DFT results

Task: estimate the r2SCAN+U result for CuCo2O4H (space group P321) (face: (2 1 1)).
Answer: share of the equilibrium shape on its main form of face 54 % and elongation of the equilibrium shape 1

Task: estimate the r2SCAN+SOC result for Ti₂PtAl₃ (space group R3̄m).
Answer: formation energy -0.73 eV/atom

Task: estimate the r2SCAN+rVV10 shifted to the HSE06 gap result for CsNa₂TlI₄ (space group P2/m).
Answer: refractive index at long wavelengths 1.95, electronic permittivity 3.81, refractive index at 589 nm 2.03, birefringence at long wavelengths 0.063, birefringence at 589 nm 0.078 and Abbe number 17

Task: estimate the DFT-r2SCAN result for Cr₄RuIr₃ (space group I4/mmm).
Answer: states at Fermi level with spin-orbit coupling 1.25 per eV per atom and cohesive energy with spin-orbit coupling 5.04 eV/atom

Q: What does DFT-r2SCAN give for a (111̄) slab of monoclinic InPO₄·2H₂O (terminated by a half-occupied layer of H over H (out of O₂H), 2 O (out of O₂H), a half-occupied layer of H and 3 O)?
A: The surface energy is 0.49 J/m2.

Task: estimate the DFT-PBEsol result for zinc-blende BeS (space group F-43m) (-0.5% biaxial strain in the (111) plane).
Answer: volume 14.1 Å³/atom

Task: estimate the DFT-r2SCAN result for Sc₃ZnGa₂ (space group P3̄m1).
Answer: nearest neighbours (Sc–Ga) 2.84 Å and nearest neighbours (Sc–Zn) 2.88 Å

Task: estimate the TPSS result for β-strontium carbodiimide (space group R3̄m) (P = 2 GPa).
Answer: hole mass (harmonic mean over directions) 0.878 m_e

Q: What does r2SCAN+rVV10 give for LiSn₃Se₄ (space group I4/mmm)?
A: The density is 5.75 g/cm³, the energy above competing phases is 29 meV/atom, the cohesive energy is 3.48 eV/atom and the states at Fermi level is 0.33 per eV per atom.

Task: estimate the DFT-HSE06 result for CoSb₂O₄ (space group P4₂/m).
Answer: calculated least direct gap 3.08 eV and calculated band gap with spin-orbit coupling 3.00 eV

Task: estimate the DFT-HSE06 result for CdSb₂ (space group P4₃2₁2).
Answer: calculated smallest direct gap 1.169 eV, hole mass (harmonic mean over directions) 0.406 m_e, shear modulus (Hill average) 17.80 GPa, Young's modulus (Hill average) 46.07 GPa, elastic constant C11 55.82 GPa and elastic constant C12 29.26 GPa

Q: What does DFT-r2SCAN give for Sr9LaNi5O20 (space group Cmmm)?
A: The density is 5.74 g/cm³, the energy above competing phases is 36 meV/atom, the cohesive energy is 5.15 eV/atom and the states at Fermi level is 0.32 per eV per atom.